Computed values

Within PET-OMat-S (machine-learned potential), Pt9Al2Sn (P-3m1) is found to have a Voigt–Reuss–Hill shear modulus of 71.63 GPa, a Hill Young's modulus E_H of 192.2 GPa, a c11 of 308.6 GPa, a c12 of 154.4 GPa, a c13 of 142.1 GPa and a c33 of 326.0 GPa.
Within MACE-MPA-0 (machine-learned potential), Nb4W2Mo3 (P-3m1) is found to have a Voigt–Reuss–Hill shear modulus of 87.37 GPa, a Hill Young's modulus E_H of 236.8 GPa, a c11 of 380.7 GPa, a c12 of 200.0 GPa, a c13 of 232.0 GPa and a c33 of 363.6 GPa.
Al3BNP3 (Cm) was studied in PET-OMAD-S+D3(BJ) (machine-learned potential), where its Voigt–Reuss–Hill shear modulus equals 55.25 GPa, its Hill Young's modulus E_H equals 141.7 GPa, its isotropic Poisson ratio (VRH) equals 0.282, its longitudinal sound velocity v_l (polycrystalline) equals 8.159 km/s, its transverse acoustic velocity v_T in polycrystalline form equals 4.492 km/s and its θ_D from the mean sound velocity equals 603.6 K.
Within PET-OMat-S (machine-learned potential), Pt5Ag3 (Cmmm) is found to have a Voigt–Reuss–Hill shear modulus of 45.09 GPa, a Hill Young's modulus E_H of 124.3 GPa, an isotropic Poisson ratio (VRH) of 0.379, a longitudinal sound velocity v_l (polycrystalline) of 3.731 km/s, a transverse acoustic velocity v_T in polycrystalline form of 1.649 km/s and a θ_D from the mean sound velocity of 218.7 K.
Within EAM (force field), Ti2Cu3Ag (P-6m2) is found to have a Voigt–Reuss–Hill shear modulus of 32.61 GPa, a Hill Young's modulus E_H of 88.69 GPa, a maximum phonon frequency at Γ (simulation cell) of 328.3 cm^-1, an excess enthalpy over a mechanical mixture of P6/mmm TiCu2 and P6/mmm TiAg2 of 32.61 meV per atom, an isotropic Poisson ratio (VRH) of 0.360 and a longitudinal sound velocity v_l (polycrystalline) of 4.547 km/s.
Within PBEsol, SrHfF6 (Fm-3m) is found to have a Voigt–Reuss–Hill shear modulus of 19.25 GPa, a Hill Young's modulus E_H of 51.35 GPa and an isotropic Poisson ratio (VRH) of 0.334.
AgInTe2 (P-4m2) was studied in PBEsol, where its Voigt–Reuss–Hill shear modulus equals 13.93 GPa, its Hill Young's modulus E_H equals 37.88 GPa, its c11 equals 66.96 GPa, its c12 equals 28.48 GPa, its c13 equals 39.09 GPa and its c33 equals 56.10 GPa.
MnPd2PtO6 (Cmmm) was studied in MACE-MPA-0 (machine-learned potential) (remark: doubtful: the cell is unstable against strain in DFT), where its Voigt–Reuss–Hill shear modulus equals 59.64 GPa, its Hill Young's modulus E_H equals 159.7 GPa, its isotropic Poisson ratio (VRH) equals 0.339, its longitudinal sound velocity v_l (polycrystalline) equals 5.556 km/s, its transverse acoustic velocity v_T in polycrystalline form equals 2.743 km/s and its θ_D from the mean sound velocity equals 403.8 K.
VMo5Al2 (P-4m2) was studied in SevenNet-0 (machine-learned potential), where its Voigt–Reuss–Hill shear modulus equals 79.05 GPa, its Hill Young's modulus E_H equals 211.6 GPa, its c11 equals 378.4 GPa, its c12 equals 149.7 GPa, its c13 equals 159.4 GPa and its c33 equals 284.8 GPa.
Within r2SCAN+D3(BJ), ZrP2O6F2 (P-3m1) is found to have a Voigt–Reuss–Hill shear modulus of 30.38 GPa, a Hill Young's modulus E_H of 72.96 GPa, a c11 of 177.8 GPa, a c12 of 58.97 GPa and a c13 of 20.38 GPa.
ordered GaP0.4Sb0.6 (R3m) was studied in PBEsol, where its Voigt–Reuss–Hill shear modulus equals 36.41 GPa, its Hill Young's modulus E_H equals 90.95 GPa, its c11 equals 113.3 GPa, its c12 equals 35.11 GPa, its c13 equals 29.82 GPa and its c33 equals 127.4 GPa.
GdLuTi4Ir4 (P4/mmm) ((1+1) SL) was studied in MACE-MPA-0 (machine-learned potential), where its Voigt–Reuss–Hill shear modulus equals 32.95 GPa, its Hill Young's modulus E_H equals 91.38 GPa, its isotropic Poisson ratio (VRH) equals 0.387, its longitudinal sound velocity v_l (polycrystalline) equals 4.011 km/s, its transverse acoustic velocity v_T in polycrystalline form equals 1.724 km/s and its θ_D from the mean sound velocity equals 216.0 K.
Within PBEsol, LiLaNCl (R3m) is found to have a Voigt–Reuss–Hill shear modulus of 14.68 GPa, a Hill Young's modulus E_H of 39.96 GPa, a c11 of 87.05 GPa, a c12 of 46.60 GPa and a c13 of 25.48 GPa.
HgZn5S4Te2 (R3) was studied in Stillinger-Weber (force field), where its Voigt–Reuss–Hill shear modulus equals 32.87 GPa, its Hill Young's modulus E_H equals 87.40 GPa, its c11 equals 141.5 GPa, its c12 equals 72.41 GPa, its c13 equals 55.17 GPa and its c33 equals 125.5 GPa.
AlB3P3As (Pm) was studied in SevenNet-l3i5 (machine-learned potential), where its Voigt–Reuss–Hill shear modulus equals 72.34 GPa, its Hill Young's modulus E_H equals 182.3 GPa, its isotropic Poisson ratio (VRH) equals 0.260, its estimated Vickers hardness (empirical correlation) equals 10.92 GPa, its longitudinal sound velocity v_l (polycrystalline) equals 8.131 km/s and its transverse acoustic velocity v_T in polycrystalline form equals 4.631 km/s.
Within PBEsol, Ca8Co (Fm-3m) is found to have a Voigt–Reuss–Hill shear modulus of 9.53 GPa, a Hill Young's modulus E_H of 24.49 GPa, a c11 of 25.99 GPa, a c12 of 15.39 GPa, a c44 of 14.12 GPa and an isotropic Poisson ratio (VRH) of 0.284.